When Sc₂S₃ [Pnma] is calculated with r²SCAN, the volume of the conventional unit cell (Z = 4) is 367.4 Å³. We ran r²SCAN on PuLiAsO [P4/nmm] and found that its volume of the conventional unit cell (8 atoms) is 133.7 Å³. We ran r²SCAN on PdKCs₂F₆ [I4/mmm] and found that its volume of the conventional unit cell (20 atoms) is 382.2 Å³. When MgCu26 [Fm-3m] is calculated with r²SCAN, the volume of the conventional unit cell is 1255 Å³ and the number of formula units Z is 4. We ran CHGNet 0.3.0 (machine-learned potential) on MnTiSr₂O₆ [P4/mmm] (remark: not the ground state) and found that its volume of the conventional unit cell (10 atoms) is 119.6 Å³. We ran r²SCAN+rVV10 on SiP₄Se₈ [F4̄3m] and found that its volume of the conventional unit cell is 1208 Å³ and its number of atoms in the cell is 52. When Ti3W3Al2C4 [P3m1] is calculated with GAM, the volume of the conventional unit cell is 142.9 Å³, the number of atoms in the cell is 12 and the volume per atom is 11.91 Å³. We ran r²SCAN on TaHf₂MnN₅ [P1̄] and found that its volume of the conventional unit cell (18 atoms) is 226.4 Å³ and its volume per atom is 12.58 Å³. We ran r²SCAN on Ta₂Cu₃O₈ [P1̄] and found that its volume of the conventional unit cell is 150.0 Å³ and its number of formula units Z is 1. When L21 TiRu₂Ge is calculated with r²SCAN+D3, the volume of the conventional unit cell (16 atoms) is 217.3 Å³. When InRhCuHf [F4̄3m] is calculated with HISS, the volume of the conventional unit cell (16 atoms) is 263.5 Å³ and the volume per atom is 16.47 Å³. We ran r²SCAN+U on HfFe₂LuO₆ [P1] and found that its volume of the conventional unit cell (Z = 1) is 117.5 Å³. When Fe₃As₂O₁₀H₂ [P1̄] is calculated with r²SCAN+U, the volume of the conventional unit cell is 188.2 Å³, the number of formula units Z is 1 and the volume per atom is 11.07 Å³. We ran r²SCAN+rVV10 on InCuBiSe₄ [R3̄m] and found that its volume of the conventional unit cell (hexagonal axes, Z = 18) is 3203 Å³ and its volume per atom is 25.42 Å³. We ran HSE on GaInNa₂Se₄ [P2/m] and found that its volume of the conventional unit cell (16 atoms) is 391.4 Å³. We ran r²SCAN+rVV10 on Zr2SnSe6 [C2/m] and found that its volume of the conventional unit cell (18 atoms) is 480.0 Å³. When CuZn(OH)4 [P1] is calculated with r²SCAN+rVV10, the volume of the conventional unit cell (Z = 1) is 82.70 Å³ and the volume per atom is 8.270 Å³. When CuB₂SiO₆ [R3̄] is calculated with r²SCAN, the volume of the conventional unit cell (hexagonal axes) is 245.0 Å³ and the number of formula units Z is 3. When AgKS [P6₃/mmc] is calculated with optB86b-vdW, the volume of the conventional unit cell (6 atoms) is 146.8 Å³ and the volume per atom is 24.46 Å³. We ran r²SCAN+U on Co₂SrGeO₆ [Cmcm] and found that its volume of the conventional unit cell is 486.0 Å³ and its number of atoms in the cell is 40. We ran r²SCAN on Cr₄Nb₂C₃ [P4/mmm] and found that its volume of the conventional unit cell is 108.0 Å³ and its number of atoms in the cell is 9. When AlHgIrTi [F4̄3m] is calculated with PET-OMat-S (machine-learned potential), the volume of the conventional unit cell (16 atoms) is 261.6 Å³. When PtCo₃SiGe [Pm] is calculated with GGA-PBE, the volume of the conventional unit cell (Z = 2) is 147.3 Å³ and the volume per atom is 12.28 Å³. When Zr₂GeSiO₈ [I4̄] is calculated with GGA-PBEsol, the volume of the conventional unit cell is 242.5 Å³, the number of atoms in the cell is 24 and the volume per atom is 10.11 Å³.